CeOBr2 in P63/mmc, #194 | r2SCAN+rVV10 | total spin moment: 0.00 μB per formula unit
LuIrBe in I41md, #109 | DFT (r2SCAN) | total spin moment: 0.00 μB per formula unit
CoPt4Ge3 in I4/mmm, #139 | DFT (r2SCAN) | total spin moment: 0.00 μB per formula unit
NbMoSeTe3 in P3m1 | r2SCAN+rVV10 (remark: doubtful: two programs disagree under rVV10; another spin order may be lower) | total spin moment: 0.84 μB per formula unit
YPoSe in Immm | r2SCAN+rVV10 | total spin moment: 0.00 μB per formula unit
Hf3Co2Cu in P4/mmm, #123 | DFT (r2SCAN) | total spin moment: 1.42 μB per formula unit
KNa3Mg4(BO3)4 in R3, #146 | DFT (r2SCAN) | total spin moment: 0.00 μB per formula unit
Ba3AcMnFeTi2O12 in I41/amd | DFT (r2SCAN) | total spin moment: 0.00 μB per formula unit
LiCoAl2 in Fm-3m, #225 | DFT-PBE | total spin moment: 0.00 μB per formula unit
CaHCl in P63/mmc, #194 | r2SCAN+rVV10 | total spin moment: 0.00 μB per formula unit
V4Cd5O12 in C2/c, #15 | DFT-PBEsol (remark: another spin order may be lower) | total spin moment: 5.94 μB per formula unit
KAu3In4 in P4/mmm | r2SCAN+rVV10 | total spin moment: 0.00 μB per formula unit